compound	symmetry	system	theory	remark	result
C17H16N2	P-1, No. 2	-	r²SCAN+rVV10	-	bulk/shear modulus ratio 2.30; speed of sound (longitudinal) 3.78 km/s; transverse wave speed cT 1.98 km/s; average acoustic velocity 2.22 km/s; Debye temperature 316 K; κ_min 0.99 W/mK
zircon-type YVO4(100) on cubic Cs2SnCl6(111)	-	-	r²SCAN+rVV10	-	work of separation 0.434 J m⁻²; minimum interfacial distance 2.91 Å; interfacial dipole energy 1.06 eV
intermetallic La3RuIn	P-1, No. 2	-	r2SCAN meta-GGA	-	nearest-neighbour La–Ru distance 2.56 Å; nearest-neighbour Ru–In distance 2.92 Å
NbSe4TaTe4Zr2	C2/m, No. 12	-	r²SCAN+D3(BJ)	-	density of electronic states g(E) within roughly 0.4 eV on either side of the Fermi level 0.394 states/eV per atom; ΔH_mix relative to ZrTaSe2Te2 (P-3m1) and ZrNbSe2Te2 (P-3m1) -0.884 meV/atom
CuCo4InSe8	F-43m	-	r2SCAN meta-GGA	signs depend on the cell's orientation	piezoelectric strain constant d14 3.9 pC/N
ZnGeO3	Pnma	-	HSE06 hybrid DFT	-	calculated Eg^dir 3.97 eV; calculated fundamental gap including spin–orbit effects 3.97 eV
wurtzite CdO	-	(10-10) surface plane, 12.6 Å film	DFT-LDA	-	surface electron affinity 5.81 eV
Cl2Cs2I4Np	C2/m, No. 12	-	r²SCAN+rVV10 shifted to the HSE06 gap	-	calculated optical absorption onset relative to Eg 0.18 eV; energy at which direct absorption first reaches 10 per micrometre 3.10 eV; direct absorption coefficient at 589 nm 0.00 per μm; ideal PCE at 0.5 μm absorber thickness (direct transitions only) 9.7 %
Pb(111) on GeO2(0001) (quartz structure)	-	-	r²SCAN+rVV10 with HSE06 band edges	-	barrier height ΦBn 0.22 eV
C10H8AgClN2	C2/c, No. 15	-	r²SCAN + SOC	-	intrinsic conductivity per unit relaxation time (σ/τ) at T = 900 K 0.00080 ×10¹⁸ per Ω m s
GeSi3	I-42d	+3% uniaxial strain along [100], other dimensions held	DFT (PBEsol)	-	minimum optical phonon frequency ω_min at the Γ point (imaginary modes negative) 111.5 1/cm
intermetallic Zr2Cu2Sn	P4/mbm, No. 127	-	r2SCAN meta-GGA	-	average Bader volume per Zr atom 15.5 Å^3; average Bader volume per Cu atom 17.2 Å^3; average Bader volume per Sn atom 24.9 Å^3
cubic NiMnSb(111) on fcc Al(111)	-	-	r²SCAN+rVV10	-	work of separation 2.38 J m⁻²; minimum interfacial distance 2.53 Å; work function of NiMnSb minus that of Al -0.689 eV
MgIr8	I4/mmm	193Ir Mössbauer spectrum	r2SCAN meta-GGA	-	mean isomer shift δ with respect to metallic iridium 0.15 mm/s
CaMn2HfO6 (calcium manganese hafnium oxide)	R3, No. 146	-	r²SCAN+U	-	shear elastic modulus 67.5 GPa; elastic modulus 176 GPa; Poisson's ratio ν 0.30; calculated density 6.07 g cm⁻³; bulk modulus B 140 GPa; universal elastic anisotropy index 0.32
Ba6IrO2	C2/m	-	r2SCAN meta-GGA	-	a-axis length 15.05 Å; cell length b 4.425 Å; c 12.30 Å; calculated density 4.286 g cm⁻³; mean nearest-neighbor separation 2.660 Å; β (conventional cell) 97.53 °
Hf3InC2	P63/mmc	-	r2SCAN meta-GGA	-	mean atomic volume 15.9 Å³/atom
hexagonal GdInO3(11-20) grown on tetragonal Ga2AsP(100) [zincblende (110)]	-	-	r²SCAN+rVV10 with HSE06 band edges	4f levels left out	valence band step from Ga2AsP to GdInO3 -2.49 eV; conduction band step from Ga2AsP to GdInO3 -0.71 eV
intermetallic Hf35Ir	P-6m2, No. 187	no spin	r2SCAN meta-GGA	-	formation energy from the elements -0.01 eV atom⁻¹
AsBiSb2Ti4	P2/m, No. 10	-	MACE-MPA-0 (machine-learned potential)	-	mean atomic volume 20.9 Å³/atom
ScHfSnC (scandium hafnium tin carbide)	P6_3mc, No. 186	-	r2SCAN meta-GGA	-	interband ε2 at 3 eV 11; interband ε2 at 5 eV 9.7
SSc2Si	R-3m, No. 166	temperature: 300	HSE06 hybrid DFT	without scattering by electrons; metallic, and in good metals electrons carry most of the heat; the lattice part leaves out scattering by electrons, so may be too high	largest principal value of the lattice thermal conductivity tensor at 300 K (HSE06, phonon BTE) 14.71 W/mK; average lattice thermal conductivity without isotope scattering at 300 K from the Boltzmann transport equation using HSE06 14.65 W/mK; lattice contribution to the a-axis thermal conductivity at 300 K (HSE06 + BTE) 14.35 W/mK; lattice contribution to the thermal conductivity along b at 300 K (Boltzmann transport, HSE06 hybrid functional) 14.35 W/mK; c-axis κl at T = 300 K obtained by solving the BTE at the HSE06 level 14.71 W/mK
intermetallic Zr8NiPdGa2	P422, No. 89	-	r2SCAN meta-GGA	-	density of electronic states g(E) within roughly 0.4 eV on either side of the Fermi level 1.105 states/eV per atom
AuPbCl3	Pm	on the lattice of AgPbCl3	HSE06 hybrid DFT	-	calculated direct gap Eg,dir 4.474 eV